Computed values

## Sc4Ni2RuIn in R-3m
r²SCAN results
ρλ product along the least favorable axis: 18.9 ×10⁻¹⁶ Ω m²
spin polarization of the current: -3 %

## Ca2Pd4As3 in I-4m2
r²SCAN results
ρλ product along the least favorable axis: 44.3 ×10⁻¹⁶ Ω m²

## Sr8Pt2In in C2/m
r²SCAN results
ρλ product along the least favorable axis: 40.3 ×10⁻¹⁶ Ω m²

## Ta3Nb6Pt in P21/m
r²SCAN results
ρλ product along the least favorable axis: 17.4 ×10⁻¹⁶ Ω m²